First-principles data

Compound & Space group & System & Functional & Remark & Result \\
\hline
Hf2CuP & P21/m & - & r2SCAN meta-GGA & - & volume-normalised absorption cross-section of a small spherical particle in water over 400–700 nm 14 μm²/μm³; volume-normalised absorption cross-section of a small spherical particle in water over 700–1350 nm 7.7 μm²/μm³ \\
CaInBr6 & Fm-3m & - & PET-MAD-S 1.6 (machine-learned potential) & - & formation energy -1.26 eV per atom \\
Na₅Pr₄Si₄O₁₆F & I4̄ & P substitutional on Si & DD-RSH-CAM & 4f levels left out & (+/−) CTL above the VBM 7.02 eV; (+/−) CTL below the CBM 1.32 eV \\
Ca12Be17O29 & F-43m & - & r2SCAN meta-GGA & - & per-axis rms displacement of Ca atoms from equilibrium at 298 K 0.073 angstrom; per-axis rms displacement of Be atoms from equilibrium at 298 K 0.078 angstrom; per-axis rms displacement of O atoms from equilibrium at 298 K 0.076 angstrom \\